DFT results

With r2SCAN+rVV10, we obtain for CdGdCsTe3 (Cmcm) a conventional cell volume (Z = 4) of 895.2 Å³.
With GGA-PBEsol, we obtain for Hf3BaO6 (P4/mmm) a conventional cell volume (10 atoms) of 135.2 Å³.
With PET-OMat-S (machine-learned potential), we obtain for VHfSiGe (Pmm2) a conventional cell volume of 129.5 Å³ and a number of formula units Z of 2.
With r²SCAN, we obtain for BeZrN2 (P3m1) a conventional cell volume of 42.56 Å³ and a number of atoms in the cell of 4.